DFT-HSE06 predicts that La2Sr29O32 [#139] has a net magnetic moment of 0.00 μB per formula unit. DFT-r2SCAN gives SnCu3P7 [#11] a net magnetic moment of 0.00 μB per formula unit. DFT-PBEsol predicts that Th2SbP [#166] has a net magnetic moment of 0.00 μB per formula unit. DFT-r2SCAN predicts that ZnBe2P2 [#164] has a net magnetic moment of 0.00 μB per formula unit.